First-principles data

compound, functional, remark, result, experimental value
Fm-3m MgO(100) on P-3m1 Hf2N2S(0001), r2SCAN+rVV10, -, work of separation 1.20 J/m²; shortest distance across 2.17 Å; interface dipole -1.85 eV, -
NiAl(110) on N-ended TaN(11−21) (ε-TaN structure), r2SCAN+rVV10, -, work of separation 2.72 J/m²; work of adhesion (at most twice the metal's surface energy) 2.72 J/m²; contact angle 69 degrees; spacing 1.44 Å, -
tetragonal Ti5Si4(101) covered by hexagonal LaZn5(11-21), r2SCAN+rVV10, -, work of separation 2.72 J/m²; shortest distance across 2.33 Å; contact potential -0.984 eV, -
"Fm-3m Pt(100) on Pnma PbCl2(001), fit 3", r2SCAN+rVV10, this method failed a lab check: work of separation, work of separation 1.05 J/m², -
"P4/nmm BiOCl(001) on P21/m Bi2In4S9(001), fit 2", r2SCAN+rVV10, -, work of separation 0.310 J/m²; shortest distance across 2.98 Å; interface dipole -0.289 eV, -
tetragonal CuInSe2(101) covered by hexagonal AlN(11-20), r2SCAN+rVV10, -, work of separation 0.742 J/m²; shortest distance across 2.21 Å; interface dipole -0.410 eV, -
rhombohedral Ba2NF(10-11) covered by trigonal Sb2Te(0001), r2SCAN+rVV10, this method failed a lab check: work of separation, work of separation 0.527 J/m², -
rhombohedral SnSb2Te4(0001) covered by rhombohedral InF3(01-12), r2SCAN+rVV10, -, work of separation 0.0404 J/m²; shortest distance across 2.90 Å; interface dipole -0.261 eV, -
tetragonal LaOF(101) covered by rhombohedral Al2O3(0001), r2SCAN+rVV10, -, work of separation 1.60 J/m²; shortest distance across 1.79 Å; interface dipole 0.63 eV, -
trigonal ZrSe2(0001) covered by trigonal CaMg2As2(0001), r2SCAN+rVV10, -, work of separation 0.503 J/m²; shortest distance across 2.80 Å; interface dipole -1.26 eV, -
hexagonal AlN(11-20) covered by delafossite PtCoO2(0001), r2SCAN+rVV10, this method failed a lab check: work of separation, work of separation 4.34 J/m², -
tetragonal BPO4(100) covered by orthorhombic Ag2GeS3(100), r2SCAN+rVV10, -, work of separation 0.182 J/m²; shortest distance across 2.97 Å; interface dipole 0.284 eV, -
rhombohedral ZnSnF6(01-12) covered by cubic Ar(110), r2SCAN+rVV10, -, work of separation 0.08 J/m²; shortest distance across 3.17 Å; interface dipole -0.14 eV, -
P63/mmc WSe2(0001) on P4/nmm PrSF(001), r2SCAN+rVV10, -, work of separation 0.299 J/m²; shortest distance across 3.59 Å; interface dipole -0.0423 eV, -
tetragonal Na2HgO2(110) covered by hexagonal NbSe2(0001), r2SCAN+rVV10, this method failed a lab check: work of separation, work of separation 0.360 J/m², -
cubic LaZn(111) covered by α-MoGe2(100), r2SCAN+rVV10, -, work of separation 2.75 J/m²; shortest distance across 2.46 Å; contact potential 1.45 eV, -
cubic Ir3Ge7(110) covered by rhombohedral HgIn(01-12), r2SCAN+rVV10, -, work of separation 1.68 J/m²; shortest distance across 2.76 Å; contact potential -0.735 eV, -
P4/nmm ZrSiS(001) on P-4m2 InGaP2(001) [zincblende (100)], r2SCAN+rVV10, this method failed a lab check: work of separation, work of separation 0.31 J/m², -
cubic MgAl2O4(110) covered by antifluorite K2Te(110), r2SCAN+rVV10, -, work of separation 0.77 J/m²; shortest distance across 2.50 Å; interface dipole -1.52 eV, -
defect chalcopyrite ZnAl2Te4(001) covered by cubic VH2(110), r2SCAN+rVV10, this method failed a lab check: work of separation, work of separation 1.27 J/m², -
rhombohedral YOF(0001) covered by orthorhombic InBr(010), r2SCAN+rVV10, -, work of separation 0.28 J/m²; shortest distance across 3.05 Å; interface dipole -0.05 eV, -
CuZn(110) on top of orthorhombic perovskite-type CaZrO3(001), r2SCAN+rVV10, this method failed a lab check: a work of adhesion's change between two substrates, work of separation 1.03 J/m²; work of adhesion (at most twice the metal's surface energy) 1.03 J/m²; contact angle 111 degrees, -
Fm-3m NbN(100) on F-43m BN(100), r2SCAN+rVV10, this method failed a lab check: work of separation, work of separation 2.81 J/m², -
cubic Si(110) covered by cubic Sc2O3(110), r2SCAN+rVV10, -, work of separation 1.26 J/m²; shortest distance across 1.70 Å; interface dipole -2.59 eV, -
rhombohedral Te4O9(0001) covered by cubic YB12(111), r2SCAN+rVV10, this method failed a lab check: work of separation, work of separation 2.39 J/m², -
orthorhombic GeAsSe(001) covered by eulytite-type Bi4Ge3O12(100), r2SCAN+rVV10, -, work of separation 0.155 J/m²; shortest distance across 1.76 Å, -
Al(111) on SiC(10−10) (4H structure), r2SCAN+rVV10, this method failed its lab check, work of separation 2.66 J/m²; work of adhesion (at most twice the metal's surface energy) 2.06 J/m²; contact angle 0 degrees, "Al on SiC: work of adhesion = 1.45 J/m² (1373 K, liquid metal)"
"hexagonal ZrB2(10-11) covered by bcc Li(110), coincidence cell 2", r2SCAN+rVV10, -, work of separation 2.21 J/m²; shortest distance across 2.21 Å; contact potential -0.787 eV, -
monoclinic TaON(100) covered by rhombohedral Sr3P2O8(01-12), r2SCAN+rVV10, -, work of separation 0.598 J/m²; shortest distance across 2.00 Å; interface dipole -1.20 eV, -
orthorhombic MgTi2O5(001) covered by cubic TiNiSn(110), r2SCAN+rVV10, -, work of separation 1.80 J/m²; shortest distance across 1.89 Å; interface dipole 0.40 eV, -
"Fm-3m Ir(100) on Pm-3m ScPd3(100), fit 2", r2SCAN+rVV10, -, work of separation 5.60 J/m²; shortest distance across 2.80 Å; contact potential 1.55 eV, -
orthorhombic SrNbO3(010) covered by L12 NbIr3(100), r2SCAN+rVV10, -, work of separation 4.05 J/m²; shortest distance across 2.04 Å; contact potential 3.02 eV, -